First-principles data

The (100) surface of Pb2Cd2SnSe5 [R-3m] (10.7 Å film) was studied in HSEsol, where its surface ionization energy equals 4.64 eV.
Within r2SCAN meta-GGA, V5Ge3N [P6_3/mcm] is found to have a density of 7.04 g/cm³, an energy above competing phases of 19 meV/atom, a cohesive energy of 5.03 eV/atom and a states at Fermi level of 0.81 per eV per atom.
Within r2SCAN meta-GGA, Sc2Hf3Ge4 [Pnma] is found to have a bulk modulus of 114 GPa.
Within r2SCAN meta-GGA, Ba2RhNbO6 [Fm-3m] is found to have a rms displacement along one axis at 0 K (Ba) of 0.034 Å, a rms displacement along one axis at 0 K (Rh) of 0.028 Å, a rms displacement along one axis at 0 K (Nb) of 0.030 Å and a rms displacement along one axis at 0 K (O) of 0.056 Å.
Within HSE06 with spin–orbit coupling, an indium antimonide/In0.5Al0.125Ga0.375Sb heterostructure, (001) orientation, at the in-plane lattice constant of In0.875Ga0.125Sb is found to have an electron barrier from the first layer into the second of 0.021 eV, a hole barrier from the first layer into the second of -0.011 eV, a theoretical first layer's gap of 0.103 eV and a theoretical second layer's gap of 0.112 eV.
CaCuGe2 [Cmcm] was studied in r2SCAN meta-GGA, where its theoretical band gap equals 0.00 eV.
Within revTPSS, GaMo4S8 [F-43m] is found to have a net moment of 0.08 μB/atom.
Within r2SCAN meta-GGA, A-site-ordered perovskite SrCu3Ru4O12 is found to have a shear modulus of 102 GPa, a Young's modulus of 266 GPa, a Poisson ratio of 0.31, a density of 7.04 g/cm³, a hydrostatic bulk modulus of 234 GPa and a universal anisotropy index of 0.31.
LiNiBO3 (lithium nickel borate) [P-1] was studied in r2SCAN+U, where its electron density of states mass equals 12 m_e, its effective density of conduction states at 300 K equals 1.1e+21 per cm³, its distance to the next conduction band of its spin equals 0.03 eV, its hole mass equals 4.6 m_e, its hole density of states mass equals 7.9 m_e and its effective density of valence states at 300 K equals 5.6e+20 per cm³.
Within r2SCAN meta-GGA, Ca2AgGe [P4/mmm] is found to have an interband ε2 (0.5 eV) of 61, an interband ε2 (0.75 eV) of 32, an interband ε2 (1 eV) of 16, an interband ε2 (1.25 eV) of 16, an interband ε2 (1.5 eV) of 12 and an interband ε2 (2 eV) of 12.
Within r2SCAN with HSE06 band edges, As vacancy in MgSiAsP [I212121] is found to have a transition level above valence band (0/-1) of 1.24 eV and a transition level below conduction band (0/-1) of 0.65 eV.
W2InGaO8 [Imm2] (at 6 GPa) was studied in HSE12, where its theoretical band gap equals 0.00 eV.
Ba3SrSi2 [Pmc21] was studied in r2SCAN meta-GGA, where its largest shear thickness coupling k2 equals 0.7 %, its largest clamped film e31f equals 0.23 C/m² and its largest harvesting figure equals 0.18 GPa.
Within r2SCAN with HSE06 band edges, a vacant barium site (Va_Ba) in Ba3(BO3)P [P6_3/mmc] (Wyckoff position 4f (1/3, 2/3, 0.6), most favorable growth conditions for the defect) (remark: further charges may be stable) is found to have a formation energy with Fermi level in mid gap of 0.83 eV.
C18H22CuN4O6 [P-1] was studied in r2SCAN+rVV10, where its magnetisation equals 0.025 T.
RbKSiSe2S [C2/m] was studied in r2SCAN+rVV10, where its distance to the next valence band equals 0.01 eV.